GeRuTe in P2_1/c
functional: r2SCAN
phonon free energy at 50 K: 32 meV/atom
phonon free energy at 100 K: 29 meV/atom
phonon free energy at 200 K: 13 meV/atom
phonon free energy at 298 K: -15 meV/atom
phonon free energy at 600 K: -143 meV/atom
phonon free energy at 1000 K: -371 meV/atom

Y2Ag2Te3Se in Cm
functional: r2SCAN+rVV10
phonon free energy at 50 K: 18 meV/atom
phonon free energy at 100 K: 10 meV/atom
phonon free energy at 200 K: -20 meV/atom
phonon free energy at 298 K: -62 meV/atom
phonon free energy at 600 K: -234 meV/atom
phonon free energy at 1000 K: -523 meV/atom

CsGdZnTe3 in Cmcm
functional: r2SCAN+rVV10
phonon free energy at 50 K: 16 meV/atom
phonon free energy at 100 K: 7 meV/atom
phonon free energy at 200 K: -25 meV/atom
phonon free energy at 298 K: -69 meV/atom
phonon free energy at 600 K: -249 meV/atom
phonon free energy at 1000 K: -547 meV/atom

SrSbF5 in P2_1/c
functional: r2SCAN
phonon free energy at 50 K: 42 meV/atom
phonon free energy at 100 K: 38 meV/atom
phonon free energy at 200 K: 20 meV/atom
phonon free energy at 298 K: -7 meV/atom
phonon free energy at 600 K: -131 meV/atom
phonon free energy at 1000 K: -353 meV/atom

Tutton salt Rb2Mn(SO4)2·6H2O
functional: r2SCAN+U
phonon free energy at 50 K: 169 meV/atom
phonon free energy at 100 K: 167 meV/atom
phonon free energy at 200 K: 158 meV/atom
phonon free energy at 298 K: 143 meV/atom
phonon free energy at 600 K: 71 meV/atom
phonon free energy at 1000 K: -67 meV/atom

Co2InSnO6 in R3
functional: r2SCAN+U
phonon free energy at 50 K: 69 meV/atom
phonon free energy at 100 K: 68 meV/atom
phonon free energy at 200 K: 60 meV/atom
phonon free energy at 298 K: 45 meV/atom
phonon free energy at 600 K: -35 meV/atom
phonon free energy at 1000 K: -197 meV/atom

CoV2S4 in C2/m
functional: r2SCAN
phonon free energy at 50 K: 44 meV/atom
phonon free energy at 100 K: 42 meV/atom
phonon free energy at 200 K: 31 meV/atom
phonon free energy at 298 K: 9 meV/atom
phonon free energy at 600 K: -97 meV/atom
phonon free energy at 1000 K: -296 meV/atom

MgZrIrIn in F-43m
functional: r2SCAN
phonon free energy at 50 K: 31 meV/atom
phonon free energy at 100 K: 27 meV/atom
phonon free energy at 200 K: 8 meV/atom
phonon free energy at 298 K: -22 meV/atom
phonon free energy at 600 K: -158 meV/atom
phonon free energy at 1000 K: -396 meV/atom

SrZnSbF in P4/nmm
functional: r2SCAN
phonon free energy at 50 K: 26 meV/atom
phonon free energy at 100 K: 21 meV/atom
phonon free energy at 200 K: -2 meV/atom
phonon free energy at 298 K: -37 meV/atom
phonon free energy at 600 K: -185 meV/atom
phonon free energy at 1000 K: -442 meV/atom

FeAsP in Pmn2_1
functional: r2SCAN
phonon free energy at 50 K: 52 meV/atom
phonon free energy at 100 K: 51 meV/atom
phonon free energy at 200 K: 42 meV/atom
phonon free energy at 298 K: 25 meV/atom
phonon free energy at 600 K: -68 meV/atom
phonon free energy at 1000 K: -249 meV/atom

HfAuAl in F-43m
functional: r2SCAN
phonon free energy at 50 K: 31 meV/atom
phonon free energy at 100 K: 28 meV/atom
phonon free energy at 200 K: 9 meV/atom
phonon free energy at 298 K: -21 meV/atom
phonon free energy at 600 K: -155 meV/atom
phonon free energy at 1000 K: -392 meV/atom

K2CaZrSe4 in P2/m
functional: r2SCAN+rVV10
phonon free energy at 50 K: 25 meV/atom
phonon free energy at 100 K: 21 meV/atom
phonon free energy at 200 K: -2 meV/atom
phonon free energy at 298 K: -35 meV/atom
phonon free energy at 600 K: -182 meV/atom
phonon free energy at 1000 K: -436 meV/atom

VAsO4 in P2_1/c
functional: r2SCAN
phonon free energy at 50 K: 77 meV/atom
phonon free energy at 100 K: 75 meV/atom
phonon free energy at 200 K: 68 meV/atom
phonon free energy at 298 K: 53 meV/atom
phonon free energy at 600 K: -26 meV/atom
phonon free energy at 1000 K: -184 meV/atom

Ho2O2S in P-3m1
functional: r2SCAN
phonon free energy at 50 K: 51 meV/atom
phonon free energy at 100 K: 49 meV/atom
phonon free energy at 200 K: 37 meV/atom
phonon free energy at 298 K: 16 meV/atom
phonon free energy at 600 K: -86 meV/atom
phonon free energy at 1000 K: -280 meV/atom

Sr2MnHfSe5 in Cmc2_1
functional: r2SCAN+rVV10
phonon free energy at 50 K: 23 meV/atom
phonon free energy at 100 K: 18 meV/atom
phonon free energy at 200 K: -7 meV/atom
phonon free energy at 298 K: -43 meV/atom
phonon free energy at 600 K: -197 meV/atom
phonon free energy at 1000 K: -462 meV/atom

RbLaSe2 in R-3m
functional: r2SCAN+rVV10
phonon free energy at 50 K: 19 meV/atom
phonon free energy at 100 K: 12 meV/atom
phonon free energy at 200 K: -16 meV/atom
phonon free energy at 298 K: -56 meV/atom
phonon free energy at 600 K: -223 meV/atom
phonon free energy at 1000 K: -504 meV/atom

kermesite (Sb2OS2) in P-1
functional: r2SCAN+rVV10
phonon free energy at 50 K: 40 meV/atom
phonon free energy at 100 K: 36 meV/atom
phonon free energy at 200 K: 18 meV/atom
phonon free energy at 298 K: -9 meV/atom
phonon free energy at 600 K: -135 meV/atom
phonon free energy at 1000 K: -360 meV/atom

Sc2Ni in Fd-3m
functional: r2SCAN
phonon free energy at 50 K: 30 meV/atom
phonon free energy at 100 K: 26 meV/atom
phonon free energy at 200 K: 7 meV/atom
phonon free energy at 298 K: -24 meV/atom
phonon free energy at 600 K: -159 meV/atom
phonon free energy at 1000 K: -399 meV/atom

ordered BaTe0.75Se0.25 in Cmmm
functional: r2SCAN+rVV10
phonon free energy at 50 K: 14 meV/atom
phonon free energy at 100 K: 6 meV/atom
phonon free energy at 200 K: -27 meV/atom
phonon free energy at 298 K: -72 meV/atom
phonon free energy at 600 K: -255 meV/atom
phonon free energy at 1000 K: -557 meV/atom

C6H10EuN3O11P2 in C2/c
functional: r2SCAN+rVV10
phonon free energy at 50 K: 176 meV/atom
phonon free energy at 100 K: 175 meV/atom
phonon free energy at 200 K: 169 meV/atom
phonon free energy at 298 K: 158 meV/atom
phonon free energy at 600 K: 103 meV/atom
phonon free energy at 1000 K: -11 meV/atom

Cs3Ga2F9 in P6_3/mmc
functional: r2SCAN
phonon free energy at 50 K: 42 meV/atom
phonon free energy at 100 K: 37 meV/atom
phonon free energy at 200 K: 18 meV/atom
phonon free energy at 298 K: -10 meV/atom
phonon free energy at 600 K: -137 meV/atom
phonon free energy at 1000 K: -364 meV/atom

Cs2NaVO4 in P2_1/m
functional: r2SCAN
phonon free energy at 50 K: 52 meV/atom
phonon free energy at 100 K: 48 meV/atom
phonon free energy at 200 K: 29 meV/atom
phonon free energy at 298 K: 2 meV/atom
phonon free energy at 600 K: -119 meV/atom
phonon free energy at 1000 K: -337 meV/atom

AgBi2O3F in P2_1/m
functional: r2SCAN+rVV10
phonon free energy at 50 K: 41 meV/atom
phonon free energy at 100 K: 37 meV/atom
phonon free energy at 200 K: 18 meV/atom
phonon free energy at 298 K: -10 meV/atom
phonon free energy at 600 K: -137 meV/atom
phonon free energy at 1000 K: -363 meV/atom

Ba2HoRuO6 in Fm-3m
functional: r2SCAN
phonon free energy at 50 K: 54 meV/atom
phonon free energy at 100 K: 51 meV/atom
phonon free energy at 200 K: 38 meV/atom
phonon free energy at 298 K: 16 meV/atom
phonon free energy at 600 K: -88 meV/atom
phonon free energy at 1000 K: -284 meV/atom